r2SCAN gives Ga2Zn2MgBa (P-3m1, No. 164) a modulus of rigidity (G) of 33.3 GPa, an E-modulus of 82.3 GPa, a ν of 0.24, a volumetric mass density of 5.40 g cm⁻³, a bulk modulus of 51.7 GPa and an elastic anisotropy index Aᵁ of 0.44.